## fluorite-type NiSi₂
GGA-PBE results
density of states within about 0.2 eV of the Fermi level: 0.301 states/eV per atom
mean Fermi velocity: 6.815 10⁵ m/s

## hexagonal O₃RaRh (space group P6₃/mmc)
r2SCAN meta-GGA results
formation energy: -1.82 eV per atom